Computed values

Calculations on BaSrBiTaO$_6$ (R3, no. 146) with HSE06 yield a magnetic moment of 0.00 μB per formula unit. Calculations on Bi$_3$W$_2$SbO$_{12}$ (P1, no. 1) with r²SCAN+U yield a magnetic moment of 0.00 μB/formula unit. With r2SCAN, we obtain for Mg$_3$Hf$_2$Ta$_2$S$_8$ (P1, no. 1) a net magnetic moment of 0.00 μB per formula unit. Calculations on HfZrVSe$_6$ (R3, no. 146) with HSE06+D3(BJ) (remark: doubtful: the cells may be in different spin or electronic states, so their differences needn't come from the stated change; another spin order may be lower) yield a total spin moment of 1.00 μB per formula unit. Calculations on Na5(BF4)2F3 (P3) with r2SCAN yield a total spin moment of 0.00 μB per formula unit. With LDA, we obtain for NiFe (Pm-3m, no. 221) a total spin moment of 3.33 μB/formula unit. With r2SCAN, we obtain for ScGeO (P4/nmm, no. 129) a net moment of 0.00 μB/formula unit. Calculations on CuMgO3 (R-3) with r2SCAN (remark: another spin order may be lower) yield a total spin moment of 1.0 μB/formula unit. Calculations on La$_3$AlGe$_3$ (Imm2, no. 44) with r2SCAN (remark: the magnetic order is undecided) yield a net moment of 0.97 μB per formula unit. Calculations on BaNiCu (P2$_1$/m, no. 11) with r²SCAN+rVV10 yield a magnetic moment of 0.00 μB per formula unit. With r2SCAN, we obtain for GaMo$_3$Se$_3$ (P-3, no. 147) a net magnetic moment of 0.00 μB/formula unit. Calculations on TaCo$_2$Ni (R-3m, no. 166) with r2SCAN yield a net moment of 0.96 μB/formula unit. With r²SCAN+D4, we obtain for beta′-arsenic telluride (P2$_1$/m, no. 11) a net magnetic moment per formula unit of 0.00 μB. With r2SCAN, we obtain for FeCoNi3 (Cm) a total spin moment of 6.89 μB/formula unit. With HSE06, we obtain for SnSi$_2$O$_5$ (P2$_1$/c, no. 14) a net magnetic moment of 0.00 μB/formula unit. Calculations on RbCuMnS2 (I-4m2) with HSE06 (remark: other calculations of this phase find no net moment) yield a magnetic moment per formula unit of 5.0 μB. With r2SCAN, we obtain for BaAl$_3$Ge (P4/mmm, no. 123) a total spin moment of 0.00 μB per formula unit. Calculations on ErAu (Cmcm, no. 63) with PBEsol (remark: another spin order may be lower) yield a net moment of 2.49 μB/formula unit. Calculations on BaMg$_2$Se$_3$ (Cmc2$_1$, no. 36) with r2SCAN yield a magnetic moment per formula unit of 0.00 μB. Calculations on CaLaBe$_2$Si$_2$ (P-3m1, no. 164) with r2SCAN (remark: the magnetic order is undecided) yield a net magnetic moment of 0.30 μB per formula unit. Calculations on Rb2CaNp3O12 (C2/m) with r2SCAN yield a total magnetic moment per formula unit of 1.00 μB. Calculations on NdLuO$_2$Se (Pnnm, no. 58) with r2SCAN (remark: 4f moments left out) yield a total spin moment of 0.00 μB/formula unit. Calculations on Ga4Sb3As (C2) with r²SCAN+rVV10 yield a total spin moment of 0.00 μB/formula unit. With PBEsol, we obtain for LiMg14Ti (Amm2) (remark: another spin order may be lower) a magnetic moment of 0.68 μB per formula unit.